Computed values

## AlGa3NP3 (space group R3m)
DFT-r2SCAN results
unit cell volume (hexagonal axes): 433.4 Å³
number of atoms in the cell: 24

## Ti6CN2O3 (space group C2/m)
MACE-MPA-0 (machine-learned potential) results
conventional cell volume (24 atoms): 237.3 Å³
volume per atom: 9.889 Å³

## ZrRb2Cl6 (space group R-3)
HSE06+D3(BJ) results
volume of the conventional unit cell (hexagonal axes): 754.2 Å³
number of atoms in the cell: 27

## ZnMgCa4O6 (space group C2/m)
DFT-r2SCAN results
cell volume: 294.1 Å³
number of formula units Z: 2
volume per atom: 12.25 Å³

## Cs6OSe2 (space group P-3m1)
DFT-PBEsol results
volume of the conventional unit cell (Z = 1): 332.7 Å³

## BaSbAs (space group P2_1/m)
mBEEF results
unit cell volume: 196.8 Å³
number of formula units Z: 2

## Gd-211 (CuGd2BaO5)
r2SCAN+D3 results
conventional cell volume (Z = 4): 502.2 Å³

## TiMoV2N4 (space group P-6m2)
DFT-HSE06 results
unit cell volume (Z = 1): 72.39 Å³